iridarsenite (iridium diarsenide), n-type conduction by HSE06+SOC → thermopower S with 1e+18 carriers/cm³ at 900 K -734 uV/K, thermopower S with 1e+19 carriers/cm³ at 900 K -566 uV/K, thermopower S with 1e+20 carriers/cm³ at 900 K -371 uV/K, thermopower S with 1e+21 carriers/cm³ at 900 K -192 uV/K
Mg7SiN6 in Ibam by r²SCAN → conduction-band Fröhlich electron–phonon coupling constant 0.928, electron polaron binding energy E_p 72 meV, e⁻ polaron eff. mass 0.33 m_e, Frohlich coupling strength for holes 1.97, polaron binding energy E_p (holes) 154 meV, hole polaron effective mass 1.8 m_e
MgPb₅S₃Se₃ in #123 by PET-MAD-S 1.6 (machine-learned potential) → Voigt–Reuss–Hill shear modulus 21.10 GPa, modulus of elasticity (Hill average) 55.36 GPa, elastic stiffness coefficient c11 86.44 GPa, elastic stiffness coefficient c12 52.16 GPa, elastic stiffness coefficient c13 16.12 GPa, elastic stiffness coefficient c33 101.4 GPa
COS in R3m, at 3 GPa by r2SCAN+D3(BJ) → lowest zone-centre optic mode frequency (negative when imaginary) 157.4 cm-1